Computed values

cubic AcNiCeKO6 (F-43m, no. 216) / r2SCAN+rVV10 / total magnetic moment 0.00 μB per formula unit
hexagonal Cu3Ni5K (P63/mmc, no. 194) / DFT-r2SCAN (remark: the magnetic order is undecided) / magnetic moment 0.00 μB per formula unit
Cr3MnSe4 (P2/m) / DFT-r2SCAN (remark: another spin order may be lower) / net moment 0.72 μB/formula unit
monoclinic Mo3V2Te10 (C2/m, no. 12) / vdW-DF-cx / total spin moment 0.00 μB/formula unit
rhombohedral Ga2NaAs2 (R-3m, no. 166) / DFT-r2SCAN / total spin moment 0.00 μB/formula unit
Cd2ScTaO6 (P-31c) / HSEsol / total spin moment 0.00 μB/formula unit
cubic Co2Mo (Fd-3m, no. 227) / r2SCAN+rVV10 (remark: another spin order may be lower) / total spin moment 3.70 μB/formula unit
TlSrPb3V3O12 (P-1) / DFT-r2SCAN / magnetic moment per formula unit 0.00 μB
La2FeS4 (P-1) / r2SCAN+rVV10 / net moment 0.00 μB/formula unit
tetragonal Sr4LiAs2Te (I4/mcm, no. 140) / DFT-PBE / net magnetic moment 0.95 μB per formula unit
triclinic CsHTeO3 (P1, no. 1) / r2SCANh / magnetic moment 0.00 μB per formula unit
tetragonal Mn2NpSi2 (P4/mmm, no. 123) / DFT-r2SCAN (remark: another spin order may be lower) / magnetic moment 5.05 μB/formula unit